Calculated properties

With r2SCAN, we obtain for Ca2Cl2S2O8 [C2/m] a magnitude of e²qQ/h at the S site of 2.14 MHz, a highest nuclear quadrupole resonance frequency of sulfur of 1.23 MHz, a principal component of the electric field gradient at the chlorine site of 56.6 ×10²¹ V/m², a quadrupole asymmetry parameter for chlorine of 0.02, a magnitude of e²qQ/h at the Cl site of 112 MHz and a highest nuclear quadrupole resonance frequency of chlorine of 55.9 MHz.
With r2SCAN, we obtain for Cu2Sr3O6 [I4/mmm] a ratio of bulk modulus to shear modulus of 1.92, a longitudinal speed of sound of 6.02 km s⁻¹, a shear sound velocity of 3.33 km s⁻¹, a Debye sound velocity vD of 3.71 km s⁻¹, a Debye temperature θD of 466 K and a minimum phonon thermal conductivity of 1.3 W/m-K.